{"formula": "germanium disulfide", "sg": "Fdd2, No. 43", "xc": "PBEsol", "unit cell volume [Å³]": 1980, "number of atoms in the cell": 72}
{"formula": "dicalcium cuprate", "sg": "Immm, No. 71", "xc": "rVV10", "cell volume V (Z = 2) [Å³]": 153.4}